Calculations on RuOs2GaAlSi3 in P-1 (temperature: 300) with r2SCAN yield a four-phonon contribution to the total scattering rate of heat-carrying phonons at 300 K (BTE, r2SCAN) of 5.5 % and a thermal-conductivity-weighted median phonon mean free path at 300 K from r2SCAN BTE calculations of 72.0 nm.
Calculations on F1 K2 S2 V1 in No. 10 (temperature: 300) with r2SCAN yield a four-phonon contribution to the total scattering rate of heat-carrying phonons at 300 K (BTE, r2SCAN) of 24.3 % and a thermal-conductivity-weighted median phonon mean free path at 300 K from r2SCAN BTE calculations of 2.3 nm.
Calculations on NiGeO3 in R-3 (temperature: 300) with r2SCAN yield a four-phonon contribution to the total scattering rate of heat-carrying phonons at 300 K (BTE, r2SCAN) of 3.0 %, a thermal-conductivity-weighted median phonon mean free path at 300 K from r2SCAN BTE calculations of 73.0 nm and a lattice thermal conductivity enhancement on isotopic purification at 300 K (r2SCAN) of 2.4 %.